First-principles data

| crystal | symmetry | method | result |
|---|---|---|---|
| ordered In$_{0.5}$Ga$_{0.5}$As | P3m1 | GGA-PBEsol | unit cell volume 101.8 Å³; number of atoms in the cell 4 |
| ReY$_2$C$_2$ | Pnma | r²SCAN | unit cell volume (Z = 4) 332.6 Å³; volume per atom 16.63 Å³ |